Simulation summary

compound	space group	theory	computed band gap [eV]
O6 Pd1 Sr2 U1	C2/m	DFT-HSE06	2.81